Simulation summary

formula, space group, functional, spin polarization of the current [%]
LuU₄O₄S₅, I4/mmm, r²SCAN, 50
BaNp₂S₄, Cmcm, r²SCAN+rVV10, 100
RbAmS4, P4/nbm, r²SCAN+rVV10, 100
Na₂Cr₂TiTe₆, C2/m, r²SCAN+rVV10, 93
Li₇Cu₆O₁₂, P-1, r²SCAN, 99